r2SCAN+D3(BJ) gives PdHF6 (C2/m) (remark: doubtful) a lattice constant a of 4.946 Å and a b of 8.194 Å.